W3ZrS8 (tungsten zirconium sulfide) in P-6m2, #187 was studied in r2SCAN+D3(BJ), where its volume of the conventional unit cell equals 227.0 Å³, its number of atoms in the cell equals 12 and its volume per atom equals 18.91 Å³.
LaAl2N3 in Cmc21 was studied in PBEsol, where its volume of the conventional unit cell equals 314.2 Å³ and its number of atoms in the cell equals 24.
Within SevenNet-0 (machine-learned potential), MgCr5Te8 (magnesium chromium telluride) in F-43m, #216 is found to have a volume of the conventional unit cell of 1553 Å³ and a number of atoms in the cell of 56.
Mo2N in R-3m was studied in r2SCAN, where its volume of the conventional unit cell (hexagonal axes, 9 atoms) equals 107.6 Å³ and its volume per atom equals 11.95 Å³.
Within LDA, Au is found to have a volume of the conventional unit cell (4 atoms) of 67.41 Å³.
Within r2SCAN, K2WO4 in C2/m is found to have a volume of the conventional unit cell of 511.6 Å³, a number of atoms in the cell of 28 and a volume per atom of 18.27 Å³.
Within LDA, TiNbB4 (titanium niobium boride) in Pmmm, #47 is found to have a volume of the conventional unit cell (Z = 1) of 51.42 Å³.
CsKBr2 (cesium potassium bromide) in R-3m, #166 was studied in PET-OMat-S (machine-learned potential), where its volume of the conventional unit cell (hexagonal axes) equals 526.4 Å³ and its number of formula units Z equals 3.
CaPtP in Pmc21 was studied in r2SCAN, where its volume of the conventional unit cell (Z = 4) equals 236.7 Å³.
MgHgO2 (magnesium mercury oxide) in C2/c, #15 was studied in r2SCAN, where its volume of the conventional unit cell equals 208.9 Å³, its number of formula units Z equals 4 and its volume per atom equals 13.06 Å³.
Within r2SCAN+rVV10, NaAg3S2 (sodium silver sulfide) in C2/m, #12 is found to have a volume of the conventional unit cell of 491.8 Å³ and a number of formula units Z of 4.
Within HSE06, Y2AlN (yttrium aluminum nitride) in C2/m, #12 is found to have a volume of the conventional unit cell (8 atoms) of 160.4 Å³.